Simulation summary

Crystal, Space group, Method, Remark, Result
Ba₂MnTcO₆, R3̄m, r2SCAN+U, -, unit-cell volume (hexagonal axes) 1552 Å³; number of formula units Z 12; volume per atom 12.93 Å³
Ba₃Cu₄As₄, C2/m, r²SCAN, -, unit-cell volume (22 atoms) 522.1 Å³
LaY5Sb6, C2/m, PBEsol, -, unit-cell volume 705.6 Å³; number of formula units Z 2
Ca2Cu3AgSb4, P-4m2, r²SCAN, -, unit-cell volume (10 atoms) 223.8 Å³
CdIn, R3̄m, r²SCAN, -, "unit-cell volume (hexagonal axes, Z = 6) 287.9 Å³"
CsK₂PdF₅, P4/mbm, HSE06, -, unit-cell volume 347.4 Å³; number of atoms in the cell 18
V₂WCN₂, Amm2, PBEsol, -, unit-cell volume (12 atoms) 109.2 Å³
Cd3ZnSTe3, P3m1, r2SCAN+SOC, -, unit-cell volume (8 atoms) 247.7 Å³; volume per atom 30.96 Å³
RaLaCrTiO₆, F4̄3m, r2SCAN+U, -, unit-cell volume 500.8 Å³; number of formula units Z 4
KSnBr₃, R3c, vdW-DF-cx, -, "unit-cell volume (hexagonal axes, 30 atoms) 1094 Å³"
Nb₂MoRu₄Ir, P4/mmm, r²SCAN, -, unit-cell volume 119.0 Å³; number of atoms in the cell 8
Mo3ReS8, Pmm2, GFN1-xTB (tight binding), doubtful: it relaxed to a cell whose proportions differ from the given one's by over 8%, unit-cell volume (Z = 1) 212.9 Å³
LaY₃Se₄, P6₃/mmc, r2SCAN+rVV10, -, unit-cell volume (Z = 2) 396.2 Å³
Cs3RbK2Bi2, P3m1, PET-MAD-S 1.6 (machine-learned potential), -, unit-cell volume (8 atoms) 422.8 Å³
HfVS₄, P3̄m1, r2SCAN+D3(BJ)-ATM, -, unit-cell volume 120.6 Å³; number of atoms in the cell 6
In4Sb3P, P-43m, PBE, -, unit-cell volume 270.2 Å³; number of formula units Z 1; volume per atom 33.78 Å³